Formula, Symmetry, Method, Result
CoNiSi2As2, R3m, PBE, "conventional cell volume (hexagonal axes, Z = 3) 267.5 Å³"
Ga2AlNP2, Imm2, PBEsol, conventional cell volume 199.2 Å³; number of formula units Z 2